Calculated properties

MgCdZn3S5 (space group R3m, No. 160) by r2SCAN+rVV10 → unit-cell volume (hexagonal axes) 631.5 Å³, number of formula units Z 3, volume per atom 21.05 Å³
Na3AlH6 (space group P2_1/c, No. 14) by r2SCAN → unit-cell volume (20 atoms) 223.2 Å³
C7H6N4O (space group P-1, No. 2) by r2SCAN+D3(BJ) → unit-cell volume 361.4 Å³, number of atoms in the cell 36, volume per atom 10.04 Å³
Y3Rh2 (space group P4/mbm, No. 127) by r2SCAN → unit-cell volume 228.1 Å³, number of atoms in the cell 10